## Fddd TiSi2(001) on F-43m CdS(110)
r2SCAN+rVV10 results
d<sub>min</sub> (film–substrate): 2.30 Å
interface dipole potential: -1.10 eV

## Fm-3m HoS(100) on P21/c LaTaO4(100)
r2SCAN+rVV10 results
d<sub>min</sub> (film–substrate): 2.19 Å
interface dipole potential: 0.29 eV